Formula  Space group  Case  Method  Remark  Result
Fe4Ni  Fmmm  -  r2SCAN  -  absorption of a small sphere in water (400 to 700 nm) 15 μm²/μm³; absorption of a small sphere in water (700 to 1350 nm) 5.9 μm²/μm³
Sb2Se3  C2/m  Se_Sb, Wyckoff position 4i (0.11, 0, 0.45)  r²SCAN+rVV10 with HSE06 band edges  further charges may be stable  transition level above valence band (+1/-1) 0.30 eV; transition level below conduction band (+1/-1) 0.53 eV